Calculated properties

Compound  Symmetry  Functional  Result
Ag9GaAl2  P4/mmm  r²SCAN  electrons per atom (filled shells, Ag 4d) 9.8; band centre from the Fermi level (filled shells, Ag 4d) -5.25 eV; electrons per atom (filled shells, Ga 4s) 1.5; band centre from the Fermi level (filled shells, Ga 4s) -6.44 eV; electrons per atom (filled shells, Ga 4p) 2.6; band centre from the Fermi level (filled shells, Ga 4p) -3.34 eV
Li₂Cs₂GeO₄  P-1  r²SCAN  electrons per atom (filled shells, Cs 5p) 5.9; band centre from the valence band top (filled shells, Cs 5p) -7.24 eV; electrons per atom (filled shells, Ge 4s) 0.6; band centre from the valence band top (filled shells, Ge 4s) -5.78 eV; electrons per atom (filled shells, Ge 4p) 1.0; band centre from the valence band top (filled shells, Ge 4p) -2.97 eV
Ca2Ni4SbAs3  P-4m2  r²SCAN  electrons per atom (filled shells, Ni 3d) 9.0; band centre from the Fermi level (filled shells, Ni 3d) -1.95 eV; electrons per atom (filled shells, Sb 5s) 1.7; band centre from the Fermi level (filled shells, Sb 5s) -10.06 eV; electrons per atom (filled shells, Sb 5p) 3.6; band centre from the Fermi level (filled shells, Sb 5p) -4.20 eV
Ga₃Y₃Si  Imm2  r²SCAN  electrons per atom (filled shells, Si 3p) 2.9; band centre from the Fermi level (filled shells, Si 3p) -3.29 eV
GaFe₁₄Si  P4/mmm  r²SCAN  electrons per atom (filled shells, Fe 3d) 6.8; band centre from the Fermi level (filled shells, Fe 3d) -2.65 eV; electrons per atom (filled shells, Ga 4s) 1.3; band centre from the Fermi level (filled shells, Ga 4s) -7.76 eV; electrons per atom (filled shells, Ga 4p) 2.8; band centre from the Fermi level (filled shells, Ga 4p) -4.16 eV
Ga₂RhNiCa  I-4m2  r²SCAN  electrons per atom (filled shells, Ni 3d) 8.9; band centre from the Fermi level (filled shells, Ni 3d) -1.75 eV; electrons per atom (filled shells, Rh 4d) 8.5; band centre from the Fermi level (filled shells, Rh 4d) -2.59 eV; electrons per atom (filled shells, Ga 4s) 1.3; band centre from the Fermi level (filled shells, Ga 4s) -6.75 eV
(NO2)RuF6  Cmmm  r2SCAN+rVV10  electrons per atom (filled shells, F 2p) 5.5; band centre from the valence band top (filled shells, F 2p) -2.86 eV
C8H9ClN4O  P-1  r2SCAN+rVV10  electrons per atom (filled shells, C 2p) 2.5; band centre from the valence band top (filled shells, C 2p) -5.13 eV; electrons per atom (filled shells, H 1s) 0.6; band centre from the valence band top (filled shells, H 1s) -6.93 eV; electrons per atom (filled shells, O 2p) 4.2; band centre from the valence band top (filled shells, O 2p) -6.00 eV
MnK₂Se₂S  P-1  r2SCAN+rVV10  electrons per atom (filled shells, K 3p) 6.0; band centre from the valence band top (filled shells, K 3p) -13.39 eV; electrons per atom (filled shells, Mn 3d) 5.5; band centre from the valence band top (filled shells, Mn 3d) -2.77 eV; electrons per atom (filled shells, Se 4p) 4.9; band centre from the valence band top (filled shells, Se 4p) -1.66 eV
Al₃Ni₄Ti  P4/mmm  r²SCAN  electrons per atom (filled shells, Ti 3d) 2.9; band centre from the Fermi level (filled shells, Ti 3d) -2.69 eV; electrons per atom (filled shells, Ni 3d) 8.9; band centre from the Fermi level (filled shells, Ni 3d) -2.46 eV; electrons per atom (filled shells, Al 3p) 2.5; band centre from the Fermi level (filled shells, Al 3p) -4.18 eV
ZnMgScY  P4mm  r²SCAN  electrons per atom (filled shells, Y 4d) 2.5; band centre from the Fermi level (filled shells, Y 4d) -1.40 eV; electrons per atom (filled shells, Sc 3d) 2.1; band centre from the Fermi level (filled shells, Sc 3d) -1.23 eV; electrons per atom (filled shells, Zn 3d) 9.9; band centre from the Fermi level (filled shells, Zn 3d) -7.17 eV
Sr3Ge2N2  P21/m  r²SCAN  electrons per atom (filled shells, Ge 4s) 1.5; band centre from the Fermi level (filled shells, Ge 4s) -7.95 eV; electrons per atom (filled shells, Ge 4p) 2.8; band centre from the Fermi level (filled shells, Ge 4p) -2.48 eV; electrons per atom (filled shells, N 2p) 4.6; band centre from the Fermi level (filled shells, N 2p) -2.54 eV
TiAs2O7  C2/c  r²SCAN  electrons per atom (filled shells, O 2p) 4.9; band centre from the valence band top (filled shells, O 2p) -2.35 eV
C₈H₁₂N₆O₃  P-1  r2SCAN+rVV10  electrons per atom (filled shells, C 2p) 2.3; band centre from the valence band top (filled shells, C 2p) -6.30 eV; electrons per atom (filled shells, H 1s) 0.5; band centre from the valence band top (filled shells, H 1s) -7.20 eV; electrons per atom (filled shells, O 2p) 4.7; band centre from the valence band top (filled shells, O 2p) -4.49 eV
C10H13Cl2N3O4  P-1  r2SCAN+rVV10  electrons per atom (filled shells, C 2p) 2.5; band centre from the valence band top (filled shells, C 2p) -5.22 eV; electrons per atom (filled shells, H 1s) 0.5; band centre from the valence band top (filled shells, H 1s) -6.41 eV; electrons per atom (filled shells, O 2p) 4.9; band centre from the valence band top (filled shells, O 2p) -3.36 eV
SnRhPd₂  I-4m2  r²SCAN  electrons per atom (filled shells, Pd 4d) 9.4; band centre from the Fermi level (filled shells, Pd 4d) -2.84 eV; electrons per atom (filled shells, Rh 4d) 8.5; band centre from the Fermi level (filled shells, Rh 4d) -2.20 eV; electrons per atom (filled shells, Sn 5s) 1.3; band centre from the Fermi level (filled shells, Sn 5s) -8.25 eV